| formula | symmetry | functional | net magnetic moment [μB per formula unit] |
|---|---|---|---|
| Ba₂ZnSe₃ | Pnma, orthorhombic | r²SCAN+rVV10 | 0.00 |
| Co₂InAlO₆ | P1̄, triclinic | r²SCAN+U | 0.00 |
| Fe7C3 | Pnma | DFT (PBE) | 11.93 |
| InTi₄N₅ | C2/m, monoclinic | r2SCAN meta-GGA | 0.00 |